With r2SCAN, we obtain for cubic Y3ScO6 (space group Ia-3) a specific heat c at T = 300 K of 0.495 J g⁻¹ K⁻¹.

Calculations on murdochite-type Mg6MnO8 with r2SCAN+U yield a specific heat c at T = 300 K of 0.837 J g⁻¹ K⁻¹.